stannite Cu₂CdSiTe₄; DFT-HSE06; computed band gap 1.3 eV